## tetragonal In2Sn (No. 139)
r2SCAN results
unscreened Drude plasma frequency ħω_p: 9.28 eV
minimum unscreened ħω_p over polarizations: 8.92 eV
energy of the lowest-lying plasmon: 11.69 eV
−ε′/ε″ (633 nm): 2.2
absorptance averaged over the solar spectrum in the opaque limit: 11 %
light transmittance τv of a 10 nm layer: 13 %

## cubic F6GeSr (No. 225), electrons in the conduction band
HSE06 + SOC results
thermoelectric power at 600 K and a carrier density of 1e+18 cm⁻³: -521 uV/K
thermoelectric power at 600 K and a carrier density of 1e+19 cm⁻³: -324 uV/K
thermoelectric power at 600 K and a carrier density of 1e+20 cm⁻³: -144 uV/K

## AuSiAs (C2)
r2SCAN results
elastic stiffness C46: -13.4 GPa

## cubic CoGaPtSc (No. 216)
r2SCAN results
unscreened Drude plasma frequency ħω_p: 4.15 eV
energy of the lowest-lying plasmon: 14.59 eV
absorptance averaged over the solar spectrum in the opaque limit: 48 %
light transmittance τv of a 10 nm layer: 26 %
average imaginary part of the interband relative permittivity (800–2500 nm): 18

## hexagonal Ag2F6Hf (No. 189), holes
r2SCAN + SOC results
remark: The holes are so heavy that they may hop rather than move in bands, which the calculation assumes
thermoelectric power at 900 K and a carrier density of 1e+18 cm⁻³: 926 uV/K
thermoelectric power at 900 K and a carrier density of 1e+19 cm⁻³: 728 uV/K
thermoelectric power at 900 K and a carrier density of 1e+20 cm⁻³: 530 uV/K
thermoelectric power at 900 K and a carrier density of 1e+21 cm⁻³: 333 uV/K

## monoclinic BaClO4Tc (No. 12)
r2SCAN + SOC results
valence-band spin splitting: 0.00 meV
valence-band spin-splitting constant: 0.00 eV Å
CB spin splitting: 0.00 meV
SOC-induced spin-splitting parameter α (conduction band): 0.00 eV Å

## monoclinic Mo2NbVW (No. 11)
r2SCAN results
heat of formation: -0.07 eV/atom

## tetragonal Al8CoO16Zn3 (No. 115)
r2SCAN+U and HSE06 results
static dielectric constant: 8.6

## tetragonal Al2AsP (No. 115)
r2SCAN results
frequency of the most intense IR-active phonon: 417 cm⁻¹
band strength A of the most intense IR absorption: 968 km/mol
total infrared intensity: 1741 km/mol
frequency of the highest polar LO mode: 462 cm⁻¹

## monoclinic O9P3Sb (No. 9)
HSE06 results
mean atomic volume: 15.2 Å³/atom

## tetragonal Co2CrS4 (No. 111)
rVV10 results
magnetization M: 0.26 Bohr magnetons per atom

## CsKCaBr4 (I4mm)
r2SCAN+rVV10 shifted to the HSE06 gap results
n(E ⊥ c) at 589 nm: 1.69
nc(589 nm): 1.70

## Ta(110) on LaAlO3(10−14) (rhombohedral perovskite type)
r2SCAN+rVV10 results
remark: this method failed a lab check: a work of adhesion's change between two substrates
interface separation energy: 2.05 J/m2
work of adhesion Wad (at most 2γ_metal): 2.05 J/m2
equilibrium contact angle: 106 deg

## orthorhombic Ag5Ge2Sr (No. 71)
r2SCAN results
plasma frequency: 4.69 eV
root-mean-square Fermi velocity: 7.45 ×10⁵ m/s
λ × ρ0: 17.4 ×10⁻¹⁶ Ω m²
plasma frequency along the direction where it is lowest: 4.36 eV
max. plasma freq.: 5.05 eV
electrical resistivity times electron mean free path (ρ·λ) for transport along the best axis: 15.5 ×10⁻¹⁶ Ω m²

## Na3Th(CO3)4 (R32)
r2SCAN results
heat of formation: -1.95 eV/atom

## orthorhombic RbSe6Th2 (No. 71)
r2SCAN+rVV10 results
unscreened Drude plasma frequency ħω_p: 3.90 eV
minimum unscreened ħω_p over polarizations: 0.12 eV
energy of the lowest-lying plasmon: 14.02 eV
interband transition threshold: 1.53 eV
absorptance averaged over the solar spectrum in the opaque limit: 64 %